TlI [Fm-3m] by SOGGA => mean clamped-ion dielectric constant 6.816, direction-averaged n(0) 2.611, refractive index difference ne − no 0.000; vs experiment: TlI (Cmcm): electronic permittivity = 7.7 (square of refractive index, labelled sodium D line), refractive index = 2.78 (at 550 nm)
CaSiPAs [I2₁2₁2₁, No. 24] by PBEsol (remark: doubtful) => mean clamped-ion dielectric constant 11.05, direction-averaged n(0) 3.324
GaGe₃C₃N [Pm, No. 6] by AM05 => mean clamped-ion dielectric constant 7.344, direction-averaged n(0) 2.710
Rb2In2SiGe3O12 [P1] by HLE16 => mean clamped-ion dielectric constant 2.893, direction-averaged n(0) 1.701
MgO₂ (magnesium peroxide) [Pa3̄, No. 205] by r2SCAN => mean clamped-ion dielectric constant 2.849, direction-averaged n(0) 1.688, refractive index difference ne − no 0.000
CaZn₃SeTe₃ [R3m, No. 160], at 4 GPa by PBEsol => mean clamped-ion dielectric constant 7.477, direction-averaged n(0) 2.734, refractive index difference ne − no -0.165
Rb2SnTeO6 [R3], on the lattice of K2SnTeO6 by r2SCAN+D3(BJ) => mean clamped-ion dielectric constant 3.137, direction-averaged n(0) 1.771, refractive index difference ne − no -0.126
Na₃InI₅Cl [P1, No. 1] by PBEsol => mean clamped-ion dielectric constant 4.180, direction-averaged n(0) 2.044
SiO2 [P6322] by r2SCAN => mean clamped-ion dielectric constant 2.088, direction-averaged n(0) 1.445, refractive index difference ne − no 0.004; vs experiment: SiO2 (amorphous, fused silica): refractive index = 1.55 (at 200 nm); SiO2 (phase not stated): size of the birefringence = 0.009; SiO2 (α-quartz, P3121): electronic permittivity = 2.4
Rb₂Se (rubidium selenide) [Fdd2, No. 43], on the lattice of Cs2Se by r2SCAN => mean clamped-ion dielectric constant 3.252, direction-averaged n(0) 1.803
BaCdPH [P6₃mc, No. 186], on the lattice of BaCaPH by r2SCAN (remark: doubtful) => mean clamped-ion dielectric constant 8.035, direction-averaged n(0) 2.835